Simulation summary

Task: estimate the r2SCAN result for Mg2Ga5 (space group I4/mmm).
Answer: modulus of elasticity in shear 35.2 GPa, elastic modulus (E) 89.1 GPa, ν 0.27, density 5.09 g cm⁻³, bulk modulus 63.4 GPa and A^U 0.56